Simulation summary

Within r2SCAN meta-GGA, FeAu4 (space group I4/m) is found to have a nearest-neighbour Au–Au distance of 2.82 Å and a nearest-neighbour bond length d(Fe–Au) of 2.83 Å.